Calculated properties

Within DFT-r2SCAN, Ni2In-type Mg$_2$Si is found to have a net spin moment of 0.00 Bohr magnetons per atom.

Within DFT-PBE, potassium lead oxide (K$_2$PbO$_3$) (No. 36) is found to have a net spin moment of 0.00 Bohr magnetons per atom.

barium magnesium osmium oxide (Ba$_2$MgOsO$_6$) (No. 225) was studied in DFT-r2SCAN, where its net spin moment equals 0.20 Bohr magnetons per atom.

lanthanum magnesium cobalt oxide (La$_2$MgCoO$_6$) (No. 5) was studied in r2SCAN+U, where its net spin moment equals 0.00 Bohr magnetons per atom.

LiYbAs (P4/nmm) was studied in DFT-r2SCAN, where its net spin moment equals 0.00 Bohr magnetons per atom.

Within DFT-r2SCAN, thallium silver copper fluoride (TlAgCu$_2$F$_6$) (No. 125) is found to have a net spin moment of 0.00 Bohr magnetons per atom.

Within r2SCAN+rVV10, tin selenide (SnSe) (No. 107) is found to have a net spin moment of 0.00 Bohr magnetons per atom.

LaTe (Pm-3m) was studied in DFT-PBE, where its net spin moment equals 0.24 Bohr magnetons per atom.

Within DFT-PBE, chromium manganese carbide (CrMn$_2$C) (No. 62) is found to have a net spin moment of 0.00 Bohr magnetons per atom.

Within rev-vdW-DF2, YAuTe2 (C2/m) is found to have a net spin moment of 0.00 Bohr magnetons per atom.

Within DFT-r2SCAN, Li10Ti2Ag7 (I4/mmm) is found to have a net spin moment of 0.00 Bohr magnetons per atom.

lithium niobate-type MgTiO$_3$ was studied in r2SCANh, where its net spin moment equals 0.00 Bohr magnetons per atom.

HfTeSe (P3m1) was studied in DFT-r2SCAN, where its net spin moment equals 0.00 Bohr magnetons per atom.

Within DFT-r2SCAN, lithium lutetium iodide (LiLuI$_4$) (No. 13) is found to have a net spin moment of 0.00 Bohr magnetons per atom.

rubidium sodium gadolinium chloride (Rb$_2$NaGdCl$_6$) (No. 14) was studied in r2SCAN+rVV10 (remark: the magnetic order is undecided), where its net spin moment equals 0.70 Bohr magnetons per atom.

Within r2SCAN+rVV10, barium hafnium sulfide (BaHfS$_3$) (No. 140) is found to have a net spin moment of 0.00 Bohr magnetons per atom.

ruthenium vanadium oxide (RuVO$_4$) (No. 8) was studied in DFT-r2SCAN (remark: the magnetic order is undecided), where its net spin moment equals 0.00 Bohr magnetons per atom.

Within DFT-r2SCAN, iron palladium boride (FePd$_3$B) (No. 221) is found to have a net spin moment of 0.00 Bohr magnetons per atom.

Within r2SCAN+rVV10, NaLiPo (P4/nmm) is found to have a net spin moment of 0.00 Bohr magnetons per atom.

KCoF4 (Cmc21) was studied in r2SCAN+U, where its net spin moment equals 0.00 Bohr magnetons per atom.

magnesium zinc sulfide (Mg$_3$ZnS$_4$) (No. 31) was studied in r2SCANh, where its net spin moment equals 0.00 Bohr magnetons per atom.

Within r2SCAN0, RbAl(SO$_4$)$_2$ (No. 164) is found to have a net spin moment of 0.00 Bohr magnetons per atom.

NbVO4 (P212121) was studied in HSE06+D3, where its net spin moment equals 0.33 Bohr magnetons per atom.

Within DFT-r2SCAN, the La-Mn-Ni compound LaMn$_3$Ni$_2$ (No. 191) (remark: the magnetic order is undecided) is found to have a net spin moment of 0.00 Bohr magnetons per atom.